Simulation summary

formula & space group & method & result \\
\hline
PdTeSe3 & #2 & r²SCAN+rVV10 & energy above the hull (EAH) 69 meV/atom; crystal binding energy relative to isolated atoms 3.15 eV per atom; density 5.83 g/cm³; formation energy per atom including spin-orbit coupling -0.135 eV per atom \\
AlPSe3 & #12 & r²SCAN+rVV10 & energy above the hull (EAH) 107 meV/atom; crystal binding energy relative to isolated atoms 3.51 eV per atom; density 3.81 g/cm³ \\
TiP4O12 & C2/c & DFT-r2SCAN & energy above the hull (EAH) 45 meV/atom; crystal binding energy relative to isolated atoms 5.49 eV per atom; density 2.86 g/cm³ \\
La7SbAs5 & Cmcm & r²SCAN+rVV10 & energy above the hull (EAH) 5 meV/atom; crystal binding energy relative to isolated atoms 5.33 eV per atom; density 6.03 g/cm³; formation energy per atom including spin-orbit coupling -1.661 eV per atom \\
C7H6O2S5 & #4 & r²SCAN+rVV10 & energy above the hull (EAH) 288 meV/atom; crystal binding energy relative to isolated atoms 4.52 eV per atom; density 1.87 g/cm³ \\
Li2CePuSe4 & #10 & DFT-r2SCAN & energy above the hull (EAH) 0.0 meV/atom; crystal binding energy relative to isolated atoms 4.40 eV per atom; density 5.93 g/cm³ \\
gallium molybdate (Ga2Mo3O12) & #60 & DFT-r2SCAN & energy above the hull (EAH) 0.0 meV/atom; crystal binding energy relative to isolated atoms 5.41 eV per atom; density 3.79 g/cm³ \\
MnInIBr4 & #12 & r²SCAN+U+rVV10 & energy above the hull (EAH) 120 meV/atom; density 4.05 g/cm³; formation energy per atom including spin-orbit coupling -0.914 eV per atom \\
ZnFeO3 & #2 & r²SCAN+U & energy above the hull (EAH) 107 meV/atom; density 5.58 g/cm³ \\
Rb2NaCdCl5 & #36 & r²SCAN+rVV10 & energy above the hull (EAH) 52 meV/atom; crystal binding energy relative to isolated atoms 3.14 eV per atom; density 3.18 g/cm³ \\
AuN2Te & #2 & r²SCAN+rVV10 & energy above the hull (EAH) 64 meV/atom; crystal binding energy relative to isolated atoms 3.98 eV per atom; density 5.67 g/cm³; formation energy per atom including spin-orbit coupling 0.008 eV per atom \\
NiSc7I12 & #148 & r²SCAN+rVV10 & energy above the hull (EAH) 0.0 meV/atom; crystal binding energy relative to isolated atoms 3.86 eV per atom; density 4.92 g/cm³; formation energy per atom including spin-orbit coupling -1.254 eV per atom \\